First-principles data

Crystal, Space group, System, Functional, Result
triclinic SrBi2B4O10, P-1, "(01-1) face, top layer O, then O and Bi, from the bulk band edges", r2SCAN, surface ionization energy 6.61 eV
orthorhombic LaRh2O5, Pnma, -, r2SCAN, calculated whole band gap of the insulating spin 1.29 eV